Simulation summary

According to GGA-PBE, HgNbS2 (space group P-6m2) has a volume of the unit cell (4 atoms) of 91.76 Å³.
At the r2SCAN+SOC level, trigonal YPd2ZnGa2 (space group No. 164) shows a volume of the unit cell (6 atoms) of 105.6 Å³.
At the rVV10 level, orthorhombic Fe2NiTe2 (space group No. 72) shows a volume of the unit cell (20 atoms) of 397.3 Å³.
According to PET-OMAD-S (machine-learned potential), monoclinic In2Ga2N3As (space group No. 8) has a volume of the unit cell (16 atoms) of 254.1 Å³.
At the GGA-PBEsol level, hexagonal ZnSnN2 (space group No. 187) shows a volume of the unit cell (4 atoms) of 51.21 Å³.
According to r2SCAN+rVV10, KScTeS (space group R3m) has a volume of the unit cell (hexagonal axes, Z = 3) of 324.4 Å³.
At the MACE-MPA-0 (machine-learned potential) level, Rb3NbO8 (space group I-42m) shows a volume of the unit cell (Z = 2) of 425.4 Å³ and a volume per atom of 17.72 Å³.
At the HSE level, tetragonal NaZnAs (space group No. 129) shows a volume of the unit cell of 123.1 Å³, a number of formula units Z of 2 and a volume per atom of 20.51 Å³.